Within MACE-MPA-0 (machine-learned potential), Cd4La3GdPd8 (space group #166) is found to have a conventional cell volume (hexagonal axes) of 1069 Å³ and a number of atoms in the cell of 48.
Ti2PtPdSi2 (space group #31) was studied in PET-OMat-S (machine-learned potential), where its volume of the conventional unit cell equals 179.4 Å³ and its number of atoms in the cell equals 12.
NaW3C2N2 (space group P63/mmc) was studied in r²SCAN, where its unit cell volume equals 170.4 Å³ and its number of formula units Z equals 2.
Within AM05, NbAl (space group #187) is found to have a conventional cell volume (Z = 1) of 33.70 Å³.
Ni3IrO6 (space group #146) was studied in r2SCAN+U, where its volume of the conventional unit cell (hexagonal axes) equals 300.6 Å³ and its number of formula units Z equals 3.
Within revPBE, Zn2CdPb (space group F-43m) is found to have a cell volume (Z = 4) of 366.1 Å³.
Si7C (space group Amm2) was studied in GFN1-xTB (tight binding), where its unit cell volume equals 305.2 Å³ and its number of atoms in the cell equals 16.
Within GGA-PBEsol, Hf3Sn (space group #221) is found to have a cell volume (4 atoms) of 83.79 Å³.
Within GFN1-xTB (tight binding), Al4BP5 (space group #160) is found to have a volume of the unit cell (hexagonal axes) of 588.7 Å³, a number of atoms in the cell of 30 and a volume per atom of 19.62 Å³.
V2GeO4F2 (space group #62) was studied in r²SCAN, where its unit cell volume (Z = 4) equals 406.3 Å³.
Ru2MnSn (space group Fm-3m) was studied in LDA (remark: not the ground state), where its unit cell volume (Z = 4) equals 226.3 Å³.
NbTiC (space group #129) was studied in r²SCAN, where its volume of the conventional unit cell (Z = 2) equals 81.51 Å³.